Computed values

DFT (r2SCAN) gives orthorhombic NdB2C (No. 55) a phonon-limited resistivity at room temperature along the most conductive direction (r2SCAN) of 26.82 micro-ohm cm, a maximum-to-minimum directional resistivity ratio from the r²SCAN functional of 1.89, a Ziman resistivity ρe-ph at T = 77 K (r²SCAN) of 3.47 micro-ohm cm, a phonon-limited (1/ρ)(dρ/dT) at room temperature of 0.469 % per K, a r2SCAN Drude scattering time τ at room temperature of 11.4 fs and an intraband plasma energy at the r2SCAN level of 3.40 eV. DFT (r2SCAN) gives tetragonal neodymium iridium phosphide (NdIr2P2) (No. 129) a phonon-limited resistivity at room temperature along the most conductive direction (r2SCAN) of 27.62 micro-ohm cm. DFT (r2SCAN) gives CsCl-type SrCd a phonon-limited resistivity at room temperature along the most conductive direction (r2SCAN) of 19.77 micro-ohm cm.